{"formula": "AlCu7", "sg": "Fm-3m, #225", "case": "(110) surface, terminated by half a plane of Cu, with Cu3Al beneath", "xc": "DFT-r2SCAN", "specific surface energy [J/m2]": 1.80}
{"formula": "Y2GeI2", "sg": "R-3m, #166", "xc": "r2SCAN+D4", "magnetic moment per atom [μB/atom]": 0.00}
{"formula": "Ir5Ti4Y", "sg": "P4/mmm, #123", "xc": "DFT-r2SCAN", "Y 4d partial density of states at the Fermi level per eV per Y atom": 0.25, "Ti 3d partial density of states at the Fermi level per eV per Ti atom": 1.02, "Ir 5d partial density of states at the Fermi level per eV per Ir atom": 0.62}
{"formula": "BaICl", "sg": "Pnma, #62", "xc": "DFT-HSE06", "calculated minimum vertical gap between the valence and conduction bands [eV]": 4.65, "calculated band gap with SOC [eV]": 4.40, "calculated lowest direct bandgap including spin-orbit interaction [eV]": 4.40}
{"formula": "PtPd4Y", "sg": "C2/m, #12", "xc": "DFT-r2SCAN", "C11 [GPa]": 235, "C12 [GPa]": 119, "C13 [GPa]": 113, "C22 [GPa]": 228, "C23 [GPa]": 118, "C33 [GPa]": 266}
{"formula": "La2TiRh3Ge4", "sg": "P-4m2", "xc": "DFT-r2SCAN", "ε2^inter(0.5 eV)": 56, "ε2^inter(0.75 eV)": 36, "ε2^inter(1 eV)": 27, "ε2^inter(1.25 eV)": 28, "ε2^inter(1.5 eV)": 27, "ε2^inter(2 eV)": 14}
{"formula": "Sc2Se3", "sg": "C2/c", "xc": "DFT-r2SCAN", "average on-site harmonic force constant for scandium [N/m]": 112, "average on-site harmonic force constant for selenium [N/m]": 104}
{"formula": "MgGaSnS4", "sg": "Imma", "xc": "DFT-r2SCAN", "bare conduction-electron plasma energy Ep [eV]": 2.92, "smallest principal Drude plasma energy ħω_p [eV]": 2.28, "lowest-energy plasmon [eV]": 1.28, "transparency bandwidth above the plasmon resonance [eV]": 0.27, "solar-weighted absorptance of an optically thick sample [%]": 73, "daylight transmittance of a 10 nm film [%]": 76}
{"formula": "Cs2UO9P2", "sg": "Pmmn, #59", "case": "vanadium at the uranium position", "xc": "r2SCAN with HSE06 band edges", "number of unpaired electrons in the +1 charge state": 0.00, "number of unpaired electrons in the 0 charge state": 1, "number of unpaired electrons in the -1 charge state": 0.00}
{"formula": "Mg4Te3Se", "sg": "P-4m2, #115", "xc": "r2SCAN and r2SCAN+rVV10", "ωLO,max [cm⁻¹]": 305}
{"formula": "Sc3MgAu4", "sg": "R-3m", "xc": "DFT-r2SCAN", "E_form [eV per atom]": -0.83}
{"formula": "Sc4MgRu3", "sg": "P4/mmm", "xc": "DFT-r2SCAN", "volume [Å³/atom]": 17.5}